crystal; space group; system; method; remark; result
Cu2Ga2Se3Te; C2; -; r2SCAN; -; "EFG V_zz (Cu) 0.93 ×10²¹ V/m²; EFG asymmetry (Cu) 0.15; magnitude of e²qQ/h at the Cu site 4.95 MHz; highest nuclear quadrupole resonance frequency of copper 2.48 MHz; EFG V_zz (Ga) 0.61 ×10²¹ V/m²; EFG asymmetry (Ga) 0.86"
FeRuV14; P4/mmm; -; r2SCAN; -; "magnetic moment on the iron atom 1.44 μB; magnetic moment on the ruthenium atom 0.09 μB"
Au3GeNa; Pa-3; -; r2SCAN; -; "shortest Au–Ge bond length 2.52 Å; shortest Na–Au bond length 3.08 Å"
CuAs2O4; P42/mbc; -; r2SCAN; -; "mean linear thermal expansivity at 100 K 14.7 ×10⁻⁶ K⁻¹; mean linear thermal expansivity at 200 K 17.4 ×10⁻⁶ K⁻¹; mean linear thermal expansivity at 300 K 18.6 ×10⁻⁶ K⁻¹; mean linear thermal expansivity at 400 K 19.2 ×10⁻⁶ K⁻¹; mean linear thermal expansivity at 500 K 19.5 ×10⁻⁶ K⁻¹"
MoSSe; P-3m1; substitutional nitrogen impurity at the selenium site, under the most favorable growth conditions for the defect; r²SCAN+rVV10 with HSE06 band edges; -; defect formation enthalpy with the Fermi energy at midgap 0.91 eV
Fe4GaZr; F-43m; -; r2SCAN; -; "⟨V_Bader⟩(Zr) 13.6 Å^3; ⟨V_Bader⟩(Fe) 13.3 Å^3; ⟨V_Bader⟩(Ga) 15.6 Å^3"
TaRu3C; Pm-3m; -; r2SCAN; -; bulk modulus B_0 313 GPa
CuO7Se2V; P21/c; -; r²SCAN+rVV10; -; bulk modulus B_0 41 GPa
Sc3PtZn2; P-3m1; (01-14) surface; r2SCAN; -; specific surface energy 1.5 J m-2
Mg2NOSc6; Fm-3m; -; r2SCAN; -; bulk modulus B_0 93 GPa
Pd2ScSn2Ta; Pmn21; -; r2SCAN; -; "electron mass parallel to the c-axis 0.52 m₀; electron m* (∥ a) 0.79 m₀; b-axis electron effective mass 1.2 m₀"
AgC2Hf4S; P-6m2; -; PBEsol; without LO-TO splitting; highest optical phonon frequency at Γ 600 cm^-1